tetragonal CaRuZn2 in #123; HSE; minimum optical phonon frequency ω_min at the Γ point (imaginary modes negative) 135.0 cm-1
tetragonal ordered ZnSe0.25S0.75 in #121, (102) surface; r²SCAN; E_surf 0.51 J/m²
orthorhombic TaI2Cl2 in #71, Se_Cl defect, chemical potentials set by the host's decomposition products; r2SCAN+rVV10 with HSE06 band edges; defect formation energy of the +1 charge state for EF at the valence band edge 0.92 eV; defect formation energy of the 0 charge state for EF at the valence band edge 1.46 eV; defect formation energy of the -1 charge state for EF at the valence band edge 2.60 eV
CuCl(OH) bilayer; r2SCAN+rVV10 (remark: this method failed a lab check: normal stiffness); perpendicular interlayer spring constant per unit area (k⊥) 108 GPa/nm
orthorhombic Ag4V2O7 (silver pyrovanadate) in #61; r2SCAN+rVV10; mean atomic volume 13.2 A^3/atom
monoclinic ordered WVS2.5Te1.5 in #6; r2SCAN-L (remark: doubtful: it includes the strain energy of another functional's geometry); E_f -0.64 eV atom⁻¹
half-Heusler YAuSn in F-43m; r²SCAN; energy above the ground-state hull 0.0 meV atom⁻¹; crystal binding energy relative to isolated atoms 4.56 eV atom⁻¹; density 8.95 g/cm³; SOC-corrected formation energy -0.989 eV atom⁻¹
Cr2O3 in P321; r2SCAN+U; E_f -2.34 eV atom⁻¹ [measured: Cr2O3 (R-3c): formation enthalpy = -1139.7 kJ/mol (298 K)]
monoclinic Cs4NiO4 in #12; PET-OMat-S (machine-learned potential) (remark: doubtful: it relaxed to a cell whose proportions differ from the given one's by over 8%); K0 18 GPa
monoclinic Co2Se3 (cobalt(III) selenide) in #11, uniaxial strain ∥ [001]: +0.5%; PBEsol+DMFT; largest long-lived d-shell local moment in the paramagnetic state 0.158 Bohr magnetons; largest unscreened (instantaneous) d-shell local moment 1.368 Bohr magnetons; QP mass enhancement 1.274
orthorhombic Y3Ag4Al4 in #71, (411) surface; r²SCAN; E_surf 1.20 J/m²
trigonal BaRuTeO6 in #149, 300 K; r²SCAN; a-axis lattice thermal conductivity 6.4 W m-1 K-1; lattice contribution to the b-axis thermal conductivity 6.4 W m-1 K-1; κ_lat (c axis) 3.2 W m-1 K-1
L12 LaTl3; PBEsol with spin–orbit coupling; critical temperature Tc (Coulomb pseudopotential μ* = 0.10) 2.6 K; critical temperature Tc (Coulomb pseudopotential μ* = 0.16) 1.3 K
monoclinic La4PdPtI2 in #10; r2SCAN+rVV10; E_f -1.20 eV atom⁻¹
monoclinic SbGaTe3 in #11, 2D sheet, 2 layers thick; DFT-LDA (remark: doubtful: the gap is so narrow that the bands may be crossed or inverted); theoretical E_gap 0.13 eV
Y6ScSe8 in Fm-3m; r2SCAN+rVV10; absorptive part ε2 of the interband dielectric function averaged from 800 to 2500 nm 5.1
orthorhombic Ga2SnSe4 in #66, V_Se defect, 8l site at (0.23, 0.92, 0); r2SCAN+rVV10 with HSE06 band edges (remark: further charges may be stable; The perfect crystal gains by a distortion that a defect or a carrier set off in another calculation, so it is probably unstable at 0 K, and these numbers are for the undistorted form); charge-state transition level (2+/0) referenced to the VBM 0.79 eV; charge-state transition level (2+/0) under the CBM 1.22 eV
Sr2CrReO6 in Fm-3m; HSE; theoretical spin-resolved band gap (one channel) 3.82 eV
MgGe(SO4)3 in R3c; r2SCAN shifted to the HSE06 gap; static index of refraction (electronic only) 1.59; high-frequency dielectric constant ε∞ 2.53; refractive index n (λ = 589 nm) 1.60; zero-frequency electronic birefringence Δn(0) 0.001; birefringence Δn at 589 nm 0.002; Abbe number (νd) 69
CdZnTeSe in R3m; phonons at Γ and the response to a field (r2SCAN+rVV10); zero-frequency dielectric constant ε(0) given to AMSET 10.1; effective polar-optical-phonon (POP) energy 25 meV
monoclinic Ti2CoCu3Al2 in #6, Zn_Al defect (5-fold site), 1 out of 8; PET-MAD-S 1.6 (machine-learned potential); energy of substitution 0.60 eV
rhombohedral La2Ir3Al in #166; r²SCAN; principal EFG component Vzz at the La site 8.90 ×10²¹ V/m²; EFG asymmetry (La) 0.00; magnitude of e²qQ/h at the La site 44.3 MHz; max. NQR freq. (La) 9.50 MHz; principal EFG component Vzz at the Al site -2.36 ×10²¹ V/m²; EFG asymmetry (Al) 0.00
monoclinic RhAsP in #14; r²SCAN; bulk-to-shear modulus ratio 1.55; longitudinal sound velocity 6.54 km/s; sound velocity vT (shear mode) 3.85 km/s; average elastic wave velocity vm 4.27 km/s; Debye temperature θD 501 K; κ_min 1.2 W m-1 K-1
MnNi5Al4 in P4/mmm; DFT-LDA; average DOS within approximately ±0.2 eV of the Fermi level 0.543 states/eV per atom; spin polarization near the Fermi level -14.19 %; max. atomic spin moment ms 3.194 Bohr magnetons
monoclinic ordered PtPd3As0.5P0.5 in #8; PET-MAD-S 1.6 (machine-learned potential); mean atomic volume 15.6 A^3/atom
Ti2IrPdAl2 in P-6m2; r²SCAN; magnitude of e²qQ/h at the Pd site 139 MHz; max. NQR freq. (Pd) 41.7 MHz
orthorhombic Zr3CN2 in #71; r²SCAN; NN Zr–C separation 2.30 Å; NN Zr–N separation 2.31 Å
tetragonal La3ZrZn4 in #123; r²SCAN; rigidity modulus 21.7 GPa; tensile modulus 57.8 GPa; Poisson's ratio 0.33; density 6.63 g/cm³; bulk modulus (K) 56.2 GPa; universal anisotropy factor AU 2.8
tetragonal Y2MgIr3Ga4 in #115; r²SCAN; average Bader volume per Y atom 15.4 Å³; average Bader volume per Mg atom 5.7 Å³; average Bader volume per Ir atom 26.7 Å³; average Bader volume per Ga atom 16.5 Å³
orthorhombic Ba3Sr2Ag3 in #63; r²SCAN; Ba-5d N(EF) per eV per Ba atom 0.95; Sr-4d N(EF) per eV per Sr atom 0.71; Ag-4d N(EF) per eV per Ag atom 0.027
monoclinic C20H8Cl2N4O4 in #14; r2SCAN+rVV10; electron band mass 9.60 m_e
monoclinic Zn3(AsO4)2 (zinc arsenate) in #14, (010) surface, outermost layer half a plane of Zn, subsurface O; r²SCAN; occupied surface-state energy relative to the VBM 0.19 eV; half the trace of the surface stress tensor (tensile positive) 0.0 N/m